Computed values

At the hybrid DFT (HSE06) level, MnP2O8 (space group #15) shows a magnitude of the largest Mn magnetic moment within atomic spheres of 2.56 Bohr magnetons.
At the r²SCAN+rVV10 level, silicon boron phosphorus oxide glass (B/(Si+B+P) = 0.3, P/(Si+B+P) = 0.24) (remark: a learned potential made the glass; this method failed its lab check; its conductivities tend to be low) shows a κAF(100 K) of 0.377 W/(m·K), a κAF(150 K) of 0.517 W/(m·K), a κAF(200 K) of 0.619 W/(m·K), a κAF(250 K) of 0.694 W/(m·K), a κAF(400 K) of 0.835 W/(m·K) and a κAF(500 K) of 0.890 W/(m·K).
At the r²SCAN+rVV10 level, tantalum hafnium titanium oxide glass (Hf/(Ta+Hf+Ti) = 0.2, Ti/(Ta+Hf+Ti) = 0.06) (remark: a learned potential made the glass) shows a density of 7.513 g/cm³, an elastic modulus (E) of 98.662 GPa, an average cation coordination of 5.732, a mean bond length of 1.984 angstrom and an E_form of -3.163 eV/atom.
According to DFT (r2SCAN), BaTeO4 (barium tellurate) (space group #60) has a hole effective mass along the a axis of 1.5 mₑ, a mh* along c of 2.6 mₑ and a m*h,b of 3.2 mₑ.
At the r²SCAN+rVV10 level, Mg3BN3(10-12) on GeS(100) shows a shortest nearest-neighbour distance across the interface of 1.91 angstrom.
According to DFT (r2SCAN), Mg3Cu5 (space group Cmmm) has a partial DOS of Cu 3d states at EF per eV and Cu atom of 0.070.
According to DFT (r2SCAN), ZnSeO4·H2O (space group #15) (300 K) has a wavenumber below which modes carry 50% of the heat in a polycrystal with 100 nm grains of 61 1/cm.
According to r²SCAN+rVV10 with HSE06 band edges, AlGaN2(100) [wurtzite (11-20)] covered by TiSb2(110) (remark: this method failed a lab check: a barrier's change between two metals on one substrate) has an electron barrier height of 1.41 eV and a hole barrier height of 2.98 eV.
According to r²SCAN+rVV10, Cd2P2Se6 (cadmium phosphorus triselenide) (space group #148) has a me* of 0.22 mₑ.
At the r²SCAN+rVV10 level, silicon boron strontium oxide glass (B/(Si+B+Sr) = 0.36, Sr/(Si+B+Sr) = 0.12) (remark: a learned potential made the glass) shows a high-frequency relative permittivity (ε∞) of 2.28 and a zero-frequency dielectric constant of 5.21.
At the r²SCAN+rVV10 level, P63mc ZnO(0001)B on P63/mmc WS2(0001), fit 2 shows a work of separation W_sep of 0.624 J/m², a shortest nearest-neighbour distance across the interface of 2.63 angstrom and an interface dipole potential step ΔV of 0.194 eV.
At the PET-OMat-S (machine-learned potential) level, Hf2N2Se (space group #71) shows a lowest zone-centre optic mode frequency (negative when imaginary) of 37.77 1/cm.
According to mTASK, KAuCl2 (space group R-3m) has a me* of 1.31 mₑ.
According to hybrid DFT (HSE06), YAgMgF6 (space group #102) has a calculated lowest direct bandgap of 5.16 eV and a calculated band gap in the presence of spin-orbit coupling of 4.87 eV.
At the r²SCAN+rVV10 shifted to the HSE06 gap level, In2S3 (indium(III) sulfide) (space group #36) shows a calculated onset energy in excess of the band gap Eg of 0.21 eV, a photon energy hν at the 10 per micron onset of direct absorption of 3.62 eV, a 589 nm absorption coefficient due to k-conserving transitions of 0.00 per μm and a maximum theoretical PV efficiency for a 0.5-micrometer-thick absorber (direct absorption only) of 12.4 %.
According to r²SCAN with HSE06 band edges, lithium substituting for zinc (Li_Zn) in ZnSnF6 (zinc hexafluorostannate) (space group #148) (remark: further charges may be stable) has an E(0/−1) - E_VBM of 1.99 eV and an E_CBM - E(0/−1) of 4.37 eV.
At the DFT (r2SCAN) level, CaB3O4(OH)3 (space group P21/c) shows a m*h,b of 7.3 mₑ, a hole mass 12° off [101] of 8.6 mₑ and a hole mass 20° off [10−1] of 16 mₑ.
According to DFT (r2SCAN), CuInTiS4 (space group Imma) has a fraction of incident sunlight absorbed by an opaque specimen of 64 %, a daylight transmission at 10 nm thickness of 58 %, a width of the photon-energy range with hyperbolic dispersion of 0.00 eV and a mean interband ε″ (800–2500 nm) of 10.
At the DFT (r2SCAN) level, LiNb8O14 (space group Pbam) shows a 4d-projected electron count per Nb site in the occupied bands of 3.1, a centre of gravity of the occupied Nb 4d states with respect to the Fermi energy of -3.84 eV, a 2p-projected electron count per O site in the occupied bands of 4.9 and a centre of gravity of the occupied O 2p states with respect to the Fermi energy of -4.97 eV.
According to DFT (r2SCAN), a randomly mixed alloy of (SrxCa1−x)2SiO4 (x = 0.875) (space group #14) has a formation energy of -3.29 eV/atom.
According to DFT (r2SCAN), Y2AgZnAs2O2 (space group #115) has a Zn quadrupolar coupling constant CQ (absolute value) of 1.08 MHz, a highest Zn NQR frequency of 0.325 MHz, an electric field gradient Vzz at As of 6.89 ×10²¹ V/m², an EFG asymmetry parameter η at the As site of 0.58, an As quadrupolar coupling constant CQ (absolute value) of 51.8 MHz and a highest As NQR frequency of 27.3 MHz.
At the DFT (r2SCAN) level, SiN2 (space group Pa-3) (+1.5% uniaxial strain along [110], other dimensions held) shows a mean nearest-neighbour (NN) spacing of 1.616 angstrom, a minimum first-shell coordination distance d_min of Si of 1.893 angstrom and a d_max from Si to its first coordination shell of 1.912 angstrom.
According to DFT (r2SCAN), ScTi2Al4 (space group #139) has a stiffness matrix element C11 of 174 GPa, a stiffness matrix element C12 of 92.3 GPa, a stiffness matrix element C13 of 54.5 GPa, a stiffness matrix element C33 of 190 GPa, a stiffness matrix element C44 of 79.7 GPa and a stiffness matrix element C66 of 102 GPa.
At the DFT (r2SCAN) level, AgGa3As2Se2 (space group #42) shows a formation energy of -0.43 eV/atom.
At the r²SCAN+rVV10 level, imiterite (Ag2HgS2) (space group P21/c) shows a rigidity modulus of 14 GPa and an elastic modulus (E) of 41 GPa.
According to DFT (r2SCAN), EuPdGa3 (space group Cmcm) has a logarithmic volume derivative of the magnetic moment of 0.04 and a K of 82.0 GPa.
According to DFT (r2SCAN), Y2IrPd3In2 (space group #156) has a Fermi-level density of states of 0.53 per eV per atom.
According to DFT (r2SCAN), YZrO3 (space group #5) has an ω_max of 631 1/cm, a highest Γ-point LO phonon wavenumber of 631 1/cm, an average phonon wavenumber of 324 1/cm, a Debye temperature from the mean phonon frequency of 622 K, a largest gap in the phonon spectrum of 0 1/cm and a zero-point energy correction of 60.3 meV per atom.
According to r²SCAN+rVV10, NdZnBi2 (space group #129) has a density of 9.71 g/cm³, an energy above the lowest-energy combination of other phases of 109 meV per atom and a D(EF) of 0.41 per eV per atom.
According to hybrid DFT (HSE06), FeAuO (space group #8) has a calculated band gap of 0.00 eV.
According to DFT (r2SCAN), NiCo3Al4 (space group P4/mmm) has a DOS near EF (about ±0.2 eV) of 0.545 states/eV per atom, a G_Hill of 92.40 GPa, a Young's modulus (Voigt–Reuss–Hill average) of 239.1 GPa, an elastic stiffness coefficient c11 of 300.2 GPa, an elastic stiffness coefficient c12 of 111.5 GPa and an elastic stiffness coefficient c13 of 176.3 GPa.
According to DFT (PBEsol), TiPd4Ni3Ge4 (space group #111) has a formation energy of -0.41 eV/atom.